First-principles data

| crystal | method | remark | result |
|---|---|---|---|
| monolayer BiOCl on Ru(0001) | r²SCAN+rVV10 | - | unrelaxed work of separation 0.580 J/m²; spacing 2.51 Å; work function of the contact 5.16 eV; change of vacuum level on adding the sheet -0.755 eV |
| monolayer GeSe on TiN(110) | r²SCAN+rVV10 | the sheet didn't stay whole | unrelaxed work of separation 2.97 J/m²; work function of the contact 3.06 eV; change of vacuum level on adding the sheet 1.18 eV |
| monolayer WS2/Tl(0001) interface | r²SCAN+rVV10 | - | unrelaxed work of separation 0.439 J/m²; spacing 3.155 Å; work function of the contact 3.527 eV; change of vacuum level on adding the sheet 0.611 eV |
| monolayer ZrS3/Pb(111) interface | r²SCAN+rVV10 | - | unrelaxed work of separation 0.422 J/m²; spacing 3.31 Å; work function of the contact 3.83 eV; change of vacuum level on adding the sheet 0.896 eV |
| monolayer MoTe2/RuAl(110) interface | r²SCAN+rVV10 | - | unrelaxed work of separation 1.654 J/m²; spacing 2.584 Å; work function of the contact 4.852 eV; change of vacuum level on adding the sheet -0.563 eV |
| monolayer MoSSe (S side down)/Pd(110) interface | r²SCAN+rVV10 | - | unrelaxed work of separation 1.683 J/m²; spacing 2.133 Å; work function of the contact 4.811 eV |
| monolayer h-BN/Y(10-10) interface | r²SCAN+rVV10 | - | unrelaxed work of separation 0.802 J/m²; spacing 2.65 Å; work function of the contact 3.451 eV; change of vacuum level on adding the sheet -0.913 eV |
| monolayer MoTe2/Bi(01-12) interface | r²SCAN+rVV10 | - | unrelaxed work of separation 0.356 J/m²; spacing 3.72 Å; work function of the contact 4.15 eV; change of vacuum level on adding the sheet 0.0379 eV |
| monolayer Bi2Se3/TiS2 interface | r²SCAN+rVV10 | - | unrelaxed work of separation 0.250 J/m²; spacing 3.248 Å; work function of the contact 6.004 eV; change of vacuum level on adding the sheet -0.213 eV |
| monolayer MoSe2/Zr(10-10) interface | r²SCAN+rVV10 | the sheet didn't stay whole | unrelaxed work of separation 2.536 J/m²; spacing 2.129 Å; work function of the contact 3.855 eV; change of vacuum level on adding the sheet 0.732 eV |
| monolayer WS2 on Ta(110) | r²SCAN+rVV10 | - | unrelaxed work of separation 1.65 J/m²; spacing 2.41 Å; work function of the contact 4.92 eV; change of vacuum level on adding the sheet -0.289 eV |
| monolayer ZrSe3/Nb2CS2 interface | r²SCAN+rVV10 | - | unrelaxed work of separation 0.330 J/m²; spacing 3.323 Å; work function of the contact 5.612 eV; change of vacuum level on adding the sheet -0.199 eV |